## Ca3CrN3 [P63/m]
r²SCAN results
calcium electric field gradient (V_zz): 2.29 ×10²¹ V/m²
EFG asymmetry parameter η at the Ca site: 0.24
Ca quadrupolar coupling magnitude: 2.26 MHz
highest NQR transition frequency for Ca: 0.482 MHz
chromium electric field gradient (V_zz): 13.7 ×10²¹ V/m²
EFG asymmetry parameter η at the Cr site: 0.00

## Na(CH4ON2)Cl·H2O [C2]
r2SCAN+rVV10 results
chlorine electric field gradient (V_zz): 0.68 ×10²¹ V/m²
EFG asymmetry parameter η at the Cl site: 0.82
Cl quadrupolar coupling magnitude: 1.34 MHz
highest NQR transition frequency for Cl: 0.740 MHz

## monoclinic VAgP2O7 [P21/c]
r2SCAN+U results
silver electric field gradient (V_zz): -7.81 ×10²¹ V/m²
EFG asymmetry parameter η at the Ag site: 0.14
vanadium electric field gradient (V_zz): -8.35 ×10²¹ V/m²
EFG asymmetry parameter η at the V site: 0.16
V quadrupolar coupling magnitude: 10.5 MHz
highest NQR transition frequency for V: 2.24 MHz

## tetragonal CuCaF4 [I4/mcm]
r²SCAN results
calcium electric field gradient (V_zz): 1.41 ×10²¹ V/m²
EFG asymmetry parameter η at the Ca site: 0.00
Ca quadrupolar coupling magnitude: 1.39 MHz
highest NQR transition frequency for Ca: 0.299 MHz
copper electric field gradient (V_zz): -14.3 ×10²¹ V/m²
EFG asymmetry parameter η at the Cu site: 0.03

## tetragonal Pt2LaSi2 [P4/nmm]
r²SCAN results
lanthanum electric field gradient (V_zz): 3.73 ×10²¹ V/m²
EFG asymmetry parameter η at the La site: 0.00
La quadrupolar coupling magnitude: 18.6 MHz
highest NQR transition frequency for La: 3.99 MHz

## Rb3LiSi4 [Pnma]
r²SCAN results
lithium electric field gradient (V_zz): -0.193 ×10²¹ V/m²
EFG asymmetry parameter η at the Li site: 0.06
Li quadrupolar coupling magnitude: 0.187 MHz
highest NQR transition frequency for Li: 0.093 MHz

## monoclinic MoAc2LiO6 [P21/c]
r2SCAN+U results
molybdenum electric field gradient (V_zz): 9.97 ×10²¹ V/m²
EFG asymmetry parameter η at the Mo site: 0.96
Mo quadrupolar coupling magnitude: 5.30 MHz
highest NQR transition frequency for Mo: 1.41 MHz

## tetragonal Ag2CaF8 [I422]
r²SCAN results
silver electric field gradient (V_zz): -22.4 ×10²¹ V/m²
EFG asymmetry parameter η at the Ag site: 0.11
calcium electric field gradient (V_zz): 0.63 ×10²¹ V/m²
EFG asymmetry parameter η at the Ca site: 0.00
Ca quadrupolar coupling magnitude: 0.620 MHz
highest NQR transition frequency for Ca: 0.133 MHz

## olivine-type ZnNa2Cl4
r²SCAN results
zinc electric field gradient (V_zz): -1.66 ×10²¹ V/m²
EFG asymmetry parameter η at the Zn site: 0.37
Zn quadrupolar coupling magnitude: 4.89 MHz
highest NQR transition frequency for Zn: 1.43 MHz

## rhombohedral PtZnSr3O6 [R-3c]
r²SCAN results
strontium electric field gradient (V_zz): 3.75 ×10²¹ V/m²
EFG asymmetry parameter η at the Sr site: 0.15
Sr quadrupolar coupling magnitude: 27.7 MHz
highest NQR transition frequency for Sr: 4.60 MHz
zinc electric field gradient (V_zz): -3.72 ×10²¹ V/m²
EFG asymmetry parameter η at the Zn site: 0.00

## orthorhombic Pd2IrV [Ama2]
r²SCAN results
vanadium electric field gradient (V_zz): 2.00 ×10²¹ V/m²
EFG asymmetry parameter η at the V site: 0.15
V quadrupolar coupling magnitude: 2.51 MHz
highest NQR transition frequency for V: 0.537 MHz

## tetragonal PdNiYGe2 [I-4m2]
r²SCAN results
yttrium electric field gradient (V_zz): -0.79 ×10²¹ V/m²
EFG asymmetry parameter η at the Y site: 0.00
nickel electric field gradient (V_zz): 0.57 ×10²¹ V/m²
EFG asymmetry parameter η at the Ni site: 0.00
Ni quadrupolar coupling magnitude: 2.22 MHz
highest NQR transition frequency for Ni: 1.11 MHz

## Sc2ZnS [Cmcm]
r²SCAN results
zinc electric field gradient (V_zz): -4.07 ×10²¹ V/m²
EFG asymmetry parameter η at the Zn site: 0.59
Zn quadrupolar coupling magnitude: 12.0 MHz
highest NQR transition frequency for Zn: 3.40 MHz
sulfur electric field gradient (V_zz): -2.47 ×10²¹ V/m²
EFG asymmetry parameter η at the S site: 0.40

## Co5Ni [P-62m]
r²SCAN results
nickel electric field gradient (V_zz): -0.46 ×10²¹ V/m²
EFG asymmetry parameter η at the Ni site: 0.00
Ni quadrupolar coupling magnitude: 1.81 MHz
highest NQR transition frequency for Ni: 0.904 MHz

## rhombohedral In2ScKCl6 [R-3]
r2SCAN+rVV10 results
potassium electric field gradient (V_zz): 1.88 ×10²¹ V/m²
EFG asymmetry parameter η at the K site: 0.00
K quadrupolar coupling magnitude: 2.75 MHz
highest NQR transition frequency for K: 1.37 MHz
scandium electric field gradient (V_zz): -0.28 ×10²¹ V/m²
EFG asymmetry parameter η at the Sc site: 0.00

## cubic Al3Si [Pm-3m]
r²SCAN results
aluminum electric field gradient (V_zz): -0.77 ×10²¹ V/m²
EFG asymmetry parameter η at the Al site: 0.00
Al quadrupolar coupling magnitude: 2.74 MHz
highest NQR transition frequency for Al: 0.821 MHz
silicon electric field gradient (V_zz): 0.00 ×10²¹ V/m²